Computed values

F7SrTa in P2_1/m, H_i by r2SCAN with HSE06 band edges -> ε(+/−) − E_v 5.90 eV, E_c − ε(+/−) 1.95 eV